Ir1 Re3 (space group Pm-3m), using the Mn3Ir cell parameters | SevenNet-0 (machine-learned potential) | shear modulus (Hill average): 133.0 GPa | Young's modulus (Hill average): 382.7 GPa | elastic constant C11: 1109 GPa | elastic constant C12: 993.9 GPa | elastic constant C44: 230.1 GPa | Poisson's ratio (Hill average): 0.438